Calculated properties

compound	space group	functional	result
Er4GaNa3O32Pd24	Im-3	r2SCAN	volume of the unit cell (Z = 2) 1526 Å³
CdSSeZn	P3m1	PET-OMAD-S (machine-learned potential)	volume of the unit cell 93.87 Å³; number of formula units Z 1
Ba2LaAg5Se6 (barium lanthanum silver selenide)	C2/m	PBEsol	volume of the unit cell (28 atoms) 708.2 Å³
KS4SiY	P21	HSEsol	volume of the unit cell (14 atoms) 338.4 Å³; volume per atom 24.17 Å³